DFT results

Na6Pb3P4S16 in R3m by r²SCAN → Fröhlich electron-phonon coupling parameter for holes 4.00, E_bind of the hole polaron 100 meV